First-principles data

Compound	Symmetry	Case	Functional	Remark	Result
Al2La4O9	P21/c	-	r2SCAN	-	formation energy -3.6 eV/atom
GaHf2N	P63/mmc	+1% uniaxial strain along [1-100]	HSE06	-	volume 16 Å³/atom
Ta3MnAl2C	Fd-3m	-	r2SCAN	-	sizes of spin moments (with spin-orbit coupling, Mn) 2.76 μB; net spin moment (with spin-orbit coupling) 2.24 μB per formula unit
Nb2Ga2Cu3CaO12	Pn-3	-	r2SCAN	-	formation energy -2.1 eV/atom
C14H12N2O4	P-1	-	sX-LDA	-	calculated band gap 3.4 eV
RhGaZn3O6	R3m	free carriers (electrons)	HSE06+SOC	-	highest power factor over relaxation time (300 K) 2.4 ×10¹⁰ W/(m K² s); highest power factor over relaxation time (600 K) 6.3 ×10¹⁰ W/(m K² s); highest power factor over relaxation time (900 K) 10 ×10¹⁰ W/(m K² s)
In3PAs2	I-4m2	-	r2SCAN	-	density 5.277 g/cm³; mean distance to the nearest neighbour 2.606 Å; lattice constant a 4.272 Å; lattice constant c 18.11 Å; mean distance from the In site to its 4 nearest neighbours 2.616 Å
Sb3AsSe6	P21/m	-	r2SCAN+rVV10	elastically unstable	elastic constant (C46) 5.3 GPa
MgBaO2	P4/nmm	-	r2SCAN	-	electron Frohlich coupling 2.68; electron polaron binding 144 meV; electron polaron mass 0.93 m_e; mean longitudinal polar phonon 52 meV
C6H10N4	P21/c	-	r2SCAN+rVV10	-	electron density of states mass 4.0 m_e; effective density of conduction states at 300 K 2e+20 per cm³; distance to the next conduction band 0.00 eV; hole mass 5.0 m_e; hole density of states mass 8.7 m_e; effective density of valence states at 300 K 6.4e+20 per cm³
BaSeS3	P21/m	-	HSE06	-	calculated least direct gap 2.00 eV; calculated band gap with spin-orbit coupling 2.00 eV
stannic sulfide	Fd-3m	cobalt substituting for tin, in the growth that favours it most	r2SCAN with HSE06 band edges	further charges may be stable	formation energy with Fermi level at valence band top (charge +3) 0.51 eV; formation energy with Fermi level at valence band top (charge +2) 0.36 eV; formation energy with Fermi level at valence band top (charge +1) 0.76 eV; formation energy with Fermi level at valence band top (charge 0) 1.16 eV; formation energy with Fermi level at valence band top (charge -1) 2.02 eV